{"compound": "TaCuZn2", "space_group": "P4/mmm", "method": "r2SCAN+SOC", "cell volume [Å³]": 56.36, "number of atoms in the cell": 4}
{"compound": "CsBe2(BO3)F2", "space_group": "R32", "method": "HSE06 hybrid DFT", "cell volume (hexagonal axes, Z = 3) [Å³]": 373.1, "volume per atom [Å³]": 13.82}